[MACE-MPA-0 (machine-learned potential)] BaCu2P2 (space group P4/nmm): unit cell volume = 185.9 Å³, number of formula units Z = 2
[HSEsol] orthorhombic I: cell volume = 328.5 Å³, number of atoms in the cell = 8
[SevenNet-l3i5+D3(BJ) (machine-learned potential)] ScInY2O6 (space group R3): volume of the conventional unit cell (hexagonal axes, 30 atoms) = 401.2 Å³
[LDA] SnMoSe4 (space group P2/m): conventional cell volume = 135.6 Å³, number of formula units Z = 1
[r²SCAN+rVV10] ordered CdTe0.5Se0.5 (space group P-4m2): volume of the unit cell (4 atoms) = 125.6 Å³
[r2SCAN] NaCa2PdH5 (space group I4/mcm): unit cell volume (Z = 4) = 469.4 Å³
[r²SCAN+rVV10] Ca2ZnO2Br2 (space group I4/mmm): unit cell volume = 257.3 Å³, number of atoms in the cell = 14
[PBEsol] Mo6Al7 (space group R-3m): unit-cell volume (hexagonal axes, 39 atoms) = 571.8 Å³, volume per atom = 14.66 Å³
[PET-OMat-S (machine-learned potential)] Ca2RhAgN (space group P4/mmm): cell volume V = 97.99 Å³, number of formula units Z = 1
[PBEsol] AlZr4N3 (space group P63/mmc): volume of the conventional unit cell = 222.6 Å³, number of formula units Z = 2
[HSE06+D3] NaCeP2Se6 (space group P2_1/c): unit-cell volume = 962.8 Å³, number of formula units Z = 4, volume per atom = 24.07 Å³
[r2SCAN] Li8CoO6 (space group P63cm): cell volume = 277.8 Å³, number of formula units Z = 2
[r2SCAN] Ru2RhAl3 (space group P4/mmm): unit-cell volume (Z = 1) = 79.41 Å³, volume per atom = 13.24 Å³
[MACE-MPA-0 (machine-learned potential)] Pb2O3 (space group Cmcm): unit cell volume = 328.0 Å³, number of formula units Z = 4
[LDA] Ti6AlSiC4 (space group P-6m2): cell volume V = 142.1 Å³, number of formula units Z = 1
[MACE-MPA-0+D3(BJ) (machine-learned potential)] Ga2Al2P3Sb (space group Cm): cell volume V = 352.8 Å³, number of formula units Z = 2
[GFN1-xTB (tight binding)] ordered InAs0.8Sb0.2 (space group I-4m2): unit cell volume (20 atoms) = 588.1 Å³, volume per atom = 29.40 Å³
[PET-OMAD-S+D3(BJ) (machine-learned potential)] InGaS2 (space group R3m): unit cell volume (hexagonal axes) = 266.9 Å³, number of formula units Z = 3
[mBEEF] Cd3SnS4 (space group I-42m): unit-cell volume (Z = 2) = 444.3 Å³
[r²SCAN+rVV10] Ca2PI (space group R-3m): unit cell volume (hexagonal axes, 12 atoms) = 350.6 Å³
[PBEsol] δ-WN: cell volume V = 20.15 Å³, number of formula units Z = 1, volume per atom = 10.08 Å³
[PBEsol] Na5HCl4 (space group C2/m): unit cell volume (Z = 2) = 413.2 Å³
[r2SCAN] K2Er4Cu4S9 (space group C2/m): conventional cell volume (Z = 2) = 788.5 Å³
[HSE06] ScInB2O6 (space group R-3): conventional cell volume (hexagonal axes, 30 atoms) = 307.2 Å³
[SevenNet-l3i5 (machine-learned potential)] NaScTi2O6 (space group I-42m): volume of the conventional unit cell = 218.0 Å³, number of formula units Z = 2
[PBEsol] LaCo12B6 (space group R-3m): unit cell volume (hexagonal axes, 57 atoms) = 555.7 Å³
[r²SCAN+D3(BJ)-ATM] Li2ZnCdIn2Se6 (space group P1): unit-cell volume = 307.3 Å³, number of formula units Z = 1
[PBEsol] Hf2S (space group P6_3/mmc): volume of the conventional unit cell (Z = 2) = 113.1 Å³
[PBEsol] Mg2LuB6 (space group Cmmm): unit cell volume (Z = 2) = 179.7 Å³, volume per atom = 9.983 Å³
[r²SCAN+rVV10] Li2MgBr4 (space group Fmmm): unit cell volume (Z = 8) = 1284 Å³, volume per atom = 22.92 Å³
[Stillinger-Weber (force field)] Zn6S3Te2Se (space group C2): unit-cell volume = 558.9 Å³, number of formula units Z = 2
[WC] YPb3 (space group Pm-3m): cell volume V (Z = 1) = 111.0 Å³